Calculated properties

formula	symmetry	method	energy above hull [meV/atom]	cohesive energy [eV/atom]	states at Fermi level [per eV per atom]	unenhanced Sommerfeld coefficient [mJ/(mol K²)]	density [g/cm³]
Ti2CrGe6	C222, no. 21	DFT-r2SCAN	106	4.21	0.31	6.57	6.94